Task: estimate the r2SCAN result for strontium copper antimonide (SrCuSb) [P63/mmc, no. 194].
Answer: unit cell volume 157.0 Å³ and number of atoms in the cell 6

Task: estimate the PBEsol result for Y3ZnAl2 [P4/mmm].
Answer: conventional cell volume (6 atoms) 134.4 Å³

Task: estimate the r2SCAN+rVV10 result for SmCuS2 [P21/c].
Answer: unit cell volume 305.0 Å³ and number of atoms in the cell 16

Task: estimate the PET-OMat-S (machine-learned potential) result for Au3CuSn4 intermetallic [P2/m, no. 10].
Answer: unit-cell volume 182.3 Å³ and number of formula units Z 1

Q: What does r2SCAN give for Ba3Dy2O9B2 [P63/mmc, no. 194]?
A: The cell volume is 508.5 Å³, the number of formula units Z is 2 and the volume per atom is 15.89 Å³.

Q: What does PBEsol give for Hg2Ge2P3As [C2, no. 5]?
A: The unit cell volume is 364.9 Å³ and the number of formula units Z is 2.

Task: estimate the r2SCAN result for hafnium vanadium palladium silicide (HfVPd2Si4) [P4/mmm, no. 123].
Answer: volume of the conventional unit cell (8 atoms) 114.4 Å³ and volume per atom 14.30 Å³

Task: estimate the r2SCAN result for Sc6Pd2In intermetallic [Immm, no. 71].
Answer: volume of the unit cell 785.9 Å³ and number of atoms in the cell 36

Task: estimate the PBEsol result for cesium lanthanum bismuth selenide (Cs2LaBiSe4) [P2/m, no. 10].
Answer: cell volume V (Z = 1) 271.9 Å³

Task: estimate the r2SCAN result for Zn4O3S [I-42m].
Answer: unit-cell volume (16 atoms) 214.6 Å³

Q: What does PET-OMat-S (machine-learned potential) give for TiRh2Al intermetallic [P4/mmm, no. 123]?
A: The volume of the conventional unit cell is 57.41 Å³ and the number of atoms in the cell is 4.

Task: estimate the LDA result for potassium manganese chloride (K3Mn2Cl7) [I4/mmm, no. 139].
Answer: conventional cell volume 583.6 Å³ and number of formula units Z 2

Q: What does GFN1-xTB (tight binding) give for GaAl3AsP2Bi [Cm, no. 8]?
A: The volume of the conventional unit cell (Z = 2) is 401.8 Å³.

Q: What does HSE06 give for NbBaNO2 [P4mm, no. 99]?
A: The conventional cell volume (5 atoms) is 72.95 Å³.

Q: What does PET-OMAD-S (machine-learned potential) give for niobium tin gold carbide (Nb8Sn3AuC4) [Imm2, no. 44]?
A: The unit cell volume (32 atoms) is 489.9 Å³.

Q: What does PBEsol give for CaNiPt2Al2 intermetallic [Cmmm, no. 65]?
A: The cell volume is 196.8 Å³ and the number of atoms in the cell is 12.

Task: estimate the rev-vdW-DF2 result for W2CrMn intermetallic [Fm-3m, no. 225].
Answer: volume of the unit cell 213.7 Å³ and number of formula units Z 4

Q: What does r2SCAN+U give for Ni7GeO12 [R3, no. 146]?
A: The cell volume V (hexagonal axes) is 553.8 Å³, the number of formula units Z is 3 and the volume per atom is 9.230 Å³.

Q: What does r2SCAN give for calcium carbide (Ca4C3) [R-3, no. 148]?
A: The unit cell volume (hexagonal axes) is 1074 Å³ and the number of formula units Z is 6.

Q: What does SevenNet-0 (machine-learned potential) give for BiPbPO6 [P312, no. 149]?
A: The conventional cell volume is 126.9 Å³, the number of atoms in the cell is 9 and the volume per atom is 14.10 Å³.

Task: estimate the LDA result for Ga2Se5 [C2/m].
Answer: unit cell volume 323.9 Å³ and number of formula units Z 2

Q: What does MACE-MPA-0 (machine-learned potential) give for calcium tin lead oxide (Ca2SnPbO6) [P4/mmm, no. 123]?
A: The unit cell volume (10 atoms) is 144.0 Å³.

Q: What does r2SCAN+rVV10 give for Cs2LiYBr6 (CLYB) [Fm-3m, no. 225]?
A: The conventional cell volume (40 atoms) is 1317 Å³ and the volume per atom is 32.93 Å³.

Q: What does r2SCAN give for In2Sn3Si2 [P1]?
A: The volume of the unit cell is 2190 Å³ and the number of atoms in the cell is 77.

Task: estimate the PBEsol result for SrTiO3 (strontium titanate) [R3m, no. 160].
Answer: unit cell volume (hexagonal axes) 177.7 Å³ and number of formula units Z 3

Q: What does PET-MAD-S 1.6 (machine-learned potential) give for SrMg2In2 [I4/mmm] (remark: doubtful: it relaxed to a cell whose proportions differ from the given one's by over 8%)?
A: The conventional cell volume (10 atoms) is 286.6 Å³.

Q: What does PBEsol give for Ba2SeH2 [I4/mmm, no. 139]?
A: The unit-cell volume is 231.6 Å³ and the number of atoms in the cell is 10.

Q: What does r2SCAN give for niobium tungsten nickel germanide (NbW3Ni4Ge4) [Pm, no. 6]?
A: The unit cell volume (12 atoms) is 163.0 Å³.

Q: What does PBEsol give for Fe2Ir3Zn intermetallic [P4/mmm, no. 123]?
A: The unit cell volume is 76.86 Å³, the number of formula units Z is 1 and the volume per atom is 12.81 Å³.

Task: estimate the PBE+D3(BJ) result for HfSSe [P3m1, no. 156].
Answer: unit cell volume (Z = 1) 68.58 Å³ and volume per atom 22.86 Å³

Task: estimate the GAM result for BaV2O6 (barium metavanadate) [C2/m, no. 12].
Answer: cell volume V (18 atoms) 331.4 Å³

Task: estimate the r2SCAN result for zirconium indium tin nitride (Zr4InSnN2) [P-6m2, no. 187].
Answer: cell volume 139.0 Å³, number of atoms in the cell 8 and volume per atom 17.38 Å³